DFT results

Nb₆BiS₈ (P3̄, No. 147) by r2SCAN → convex hull distance ΔE_hull 84 meV atom⁻¹, E_coh 5.43 eV/atom, DOS at the Fermi level 0.33 per eV per atom, unrenormalized Sommerfeld coefficient γ_0 11.6 mJ/(mol K²), ρ_calc 6.21 g/cm3, heat of formation with spin-orbit effects included -1.164 eV/atom
AuCa₄ (Fdd2, No. 43) by r2SCAN → convex hull distance ΔE_hull 53 meV atom⁻¹, E_coh 2.70 eV/atom, DOS at the Fermi level 0.73 per eV per atom, unrenormalized Sommerfeld coefficient γ_0 8.65 mJ/(mol K²), ρ_calc 3.09 g/cm3, heat of formation with spin-orbit effects included -0.357 eV/atom
Hg·NH₃ (Aem2, No. 39) by r2SCAN+rVV10 → convex hull distance ΔE_hull 45 meV atom⁻¹, E_coh 2.76 eV/atom, DOS at the Fermi level 0.05 per eV per atom, unrenormalized Sommerfeld coefficient γ_0 0.60 mJ/(mol K²), ρ_calc 6.34 g/cm3, heat of formation with spin-orbit effects included -0.238 eV/atom
Zn₄Pt (I4/m, No. 87) by r2SCAN → convex hull distance ΔE_hull 25 meV atom⁻¹, E_coh 2.66 eV/atom, DOS at the Fermi level 0.21 per eV per atom, unrenormalized Sommerfeld coefficient γ_0 2.45 mJ/(mol K²), ρ_calc 10.86 g/cm3, heat of formation with spin-orbit effects included -0.333 eV/atom
K3PbCe3S8 (R-3m) by r2SCAN+rVV10 → convex hull distance ΔE_hull 59 meV atom⁻¹, E_coh 4.68 eV/atom, DOS at the Fermi level 0.97 per eV per atom, unrenormalized Sommerfeld coefficient γ_0 34.4 mJ/(mol K²), ρ_calc 3.88 g/cm3, heat of formation with spin-orbit effects included -1.767 eV/atom
Be₂₂Re (Fd3̄m, No. 227) by r2SCAN → convex hull distance ΔE_hull 0.0 meV atom⁻¹, E_coh 4.03 eV/atom, DOS at the Fermi level 0.15 per eV per atom, unrenormalized Sommerfeld coefficient γ_0 8.0 mJ/(mol K²), ρ_calc 3.37 g/cm3, heat of formation with spin-orbit effects included -0.065 eV/atom [experiment: density 3.304 g/cm³ (X-ray density)]
Cr2MnFeN (P4/mmm) by r2SCAN → convex hull distance ΔE_hull 163 meV atom⁻¹, E_coh 4.11 eV/atom, DOS at the Fermi level 0.48 per eV per atom, unrenormalized Sommerfeld coefficient γ_0 5.60 mJ/(mol K²), ρ_calc 6.56 g/cm3
TiVN2 (P4/mmm) by r2SCAN → convex hull distance ΔE_hull 25 meV atom⁻¹, E_coh 6.36 eV/atom, DOS at the Fermi level 0.34 per eV per atom, unrenormalized Sommerfeld coefficient γ_0 3.16 mJ/(mol K²), ρ_calc 5.67 g/cm3